Simulation summary

[MACE-MPA-0 (machine-learned potential)] Sc₃IrCu₂Al₃ (space group P6̄2m, hexagonal): unit cell volume (Z = 1) = 155.1 Å³, volume per atom = 17.23 Å³
[r2SCAN+D3(BJ)-ATM] CuGaC4PN3 (space group R3m): unit cell volume (hexagonal axes, Z = 3) = 641.9 Å³
[MACE-MPA-0 (machine-learned potential)] Fe₂Pd₃Pt₂Ni (space group Pmm2, orthorhombic): unit cell volume (8 atoms) = 113.9 Å³
[MACE-MPA-0 (machine-learned potential)] Mg₃Mn₂HgS₆ (space group P3m1, trigonal) (remark: not the ground state): volume of the conventional unit cell (12 atoms) = 282.7 Å³
[rVV10] Mn₂CoS₂O₄ (space group Cm, monoclinic): conventional cell volume (Z = 2) = 235.8 Å³
[MACE-MPA-0 (machine-learned potential)] AlBN2 (space group P3m1): volume of the unit cell = 33.14 Å³, number of formula units Z = 1
[DFT (r2SCAN)] LuY₁₅O₂₄ (space group C2, monoclinic): volume of the unit cell (Z = 2) = 1190 Å³
[DFT (r2SCAN)] Rh₁₆Sn₆Si₇ (space group Fm3̄m, cubic): volume of the unit cell (Z = 4) = 1724 Å³